First-principles data

K<sub>2</sub>La<sub>2</sub>V<sub>3</sub>O<sub>10</sub> [I4/mmm] by CHGNet 0.3.0 (machine-learned potential) -> cell volume V (Z = 2) 453.0 Å³
Rb<sub>2</sub>PbCdCl<sub>6</sub> [P4/mmm] by SevenNet-l3i5 (machine-learned potential) -> volume of the conventional unit cell (10 atoms) 335.5 Å³